crystal  space group  theory  result
Th2Al2Se  R-3m  r2SCAN+rVV10  V_zz(Th) 1.87 ×10²¹ V/m²; thorium electric field gradient (EFG) asymmetry parameter 0.00; magnitude of e²qQ/h at the Th site 141 MHz; Th NQR frequency ν_NQR (highest line) 42.2 MHz; V_zz(Al) -0.24 ×10²¹ V/m²; aluminum electric field gradient (EFG) asymmetry parameter 0.00
trigonal Sn3Sc9C2  P-3m1  r2SCAN  Fermi-level DOS including spin-orbit effects 0.69 per eV per atom
triclinic Ti2MnPr2NaO9  P1  r2SCAN+U  cell volume per atom 11.7 Å³ per atom
monoclinic CeCaI6  C2/c  r2SCAN+rVV10  distance to the convex hull 44 meV per atom; cohesive energy (E_coh) 3.39 eV/atom; mass density 4.50 g/cm³; energy of formation including the spin-orbit interaction -1.475 eV/atom